Q: What does r²SCAN+U give for MnVO(PO4) (P-1)?
A: The cell volume V (16 atoms) is 183.2 Å³ and the volume per atom is 11.45 Å³.

Q: What does PBEsol give for GeO4Ti (I-4m2, No. 119)?
A: The conventional cell volume (Z = 2) is 132.7 Å³.

Task: estimate the r²SCAN+rVV10 result for Cs4HgCdSn2 (P42/m).
Answer: volume of the conventional unit cell 740.0 Å³ and number of formula units Z 2

Q: What does RPBE give for LiNaO6Ta2 (R3, No. 146) (remark: doubtful: it relaxed to a cell whose proportions differ from the given one's by over 8%)?
A: The unit cell volume (hexagonal axes, 30 atoms) is 409.3 Å³ and the volume per atom is 13.64 Å³.

Q: What does r²SCAN give for Mg3CdO4 (Pm-3m)?
A: The volume of the unit cell is 84.76 Å³ and the number of atoms in the cell is 8.

Q: What does MACE-MPA-0 (machine-learned potential) give for GaHfNbTi (P4mm, No. 99)?
A: The unit-cell volume (Z = 1) is 72.90 Å³.

Task: estimate the PET-MAD-S 1.6 (machine-learned potential) result for Ag3Mg5 (Cmmm, No. 65).
Answer: volume of the unit cell 301.7 Å³ and number of atoms in the cell 16

Q: What does HSE06 give for BeGeN2 (Pna21, No. 33)?
A: The unit cell volume is 145.9 Å³ and the number of formula units Z is 4.

Task: estimate the PET-OMat-S (machine-learned potential) result for Al12MoNb2 (Cm, No. 8).
Answer: unit cell volume 502.8 Å³ and number of formula units Z 2

Task: estimate the PBE result for CaCs2Sn4 (Cmcm, No. 63).
Answer: volume of the conventional unit cell (Z = 4) 1357 Å³ and volume per atom 48.47 Å³

Q: What does r²SCANh give for wurtzite CSi?
A: The conventional cell volume (Z = 2) is 41.12 Å³.

Q: What does r²SCAN give for Be3Bi2InP (P-6m2, No. 187)?
A: The volume of the conventional unit cell (7 atoms) is 153.3 Å³.

Task: estimate the HSE06+D3 result for AgScSe2 (P-3m1, No. 164).
Answer: conventional cell volume (4 atoms) 82.76 Å³

Q: What does r²SCAN give for GaNiTi (P-62m, No. 189)?
A: The unit cell volume is 122.6 Å³, the number of formula units Z is 3 and the volume per atom is 13.62 Å³.

Task: estimate the r²SCAN+rVV10 result for C9H16O4 (C2/c).
Answer: unit cell volume 893.2 Å³ and number of formula units Z 4

Q: What does WC give for CsRb2KI4 (Cmmm)?
A: The volume of the unit cell is 787.1 Å³ and the number of atoms in the cell is 16.

Task: estimate the HSEsol+SOC result for Ge2TaTi2V (Immm, No. 71).
Answer: volume of the conventional unit cell 184.6 Å³, number of atoms in the cell 12 and volume per atom 15.38 Å³

Task: estimate the HSE06 result for Hf2RuTi2 (R-3m, No. 166).
Answer: cell volume (hexagonal axes) 271.2 Å³, number of formula units Z 3 and volume per atom 18.08 Å³

Q: What does MACE-MPA-0 (machine-learned potential) give for 4H-Au (P63/mmc)?
A: The unit cell volume (4 atoms) is 72.36 Å³.

Q: What does PET-OMAD-S (machine-learned potential) give for SiSn (I-4m2, No. 119)?
A: The unit cell volume (12 atoms) is 319.1 Å³.

Task: estimate the LDA result for AlNbTiW (P4mm, No. 99).
Answer: volume of the unit cell (4 atoms) 62.87 Å³ and volume per atom 15.72 Å³

Q: What does r²SCAN give for Co2NbSb2Y (P-4m2, No. 115)?
A: The conventional cell volume is 113.6 Å³ and the number of formula units Z is 1.

Task: estimate the BEEF-vdW result for Co2NiP6Si3 (C2, No. 5).
Answer: unit-cell volume (24 atoms) 406.8 Å³

Q: What does PBEsol give for Cu3Ir6Mg2Zn (Cmm2, No. 35) (remark: doubtful: it relaxed to a cell whose proportions differ from the given one's by over 8%)?
A: The unit cell volume (Z = 2) is 333.1 Å³ and the volume per atom is 13.88 Å³.

Task: estimate the r²SCAN result for DyRu2P2 (I4/mmm).
Answer: conventional cell volume (10 atoms) 156.3 Å³ and volume per atom 15.63 Å³

Task: estimate the PBEsol result for Mo3Nb2 (C2/m, No. 12).
Answer: cell volume V 160.9 Å³ and number of formula units Z 2

Task: estimate the r²SCAN result for Rh5Ti3 (Pbam, No. 55).
Answer: cell volume V (16 atoms) 229.6 Å³

Task: estimate the r²SCANh result for stephanite (Ag5S4Sb).
Answer: conventional cell volume 852.8 Å³ and number of atoms in the cell 40

Task: estimate the r²SCAN result for AgTi2V (P4/mmm, No. 123).
Answer: unit-cell volume 65.40 Å³, number of formula units Z 1 and volume per atom 16.35 Å³

Q: What does PET-OMat-S (machine-learned potential) give for Fe6Ge4Si2Ti (P6/mmm, No. 191)?
A: The unit cell volume is 166.9 Å³ and the number of formula units Z is 1.

Q: What does r²SCAN give for O7Rb2Sn4 (P-3, No. 147)?
A: The volume of the unit cell is 280.7 Å³ and the number of atoms in the cell is 13.

Q: What does vdW-DF-cx give for Pb2SbTaO6 (Pmm2)?
A: The conventional cell volume (Z = 1) is 161.3 Å³ and the volume per atom is 16.13 Å³.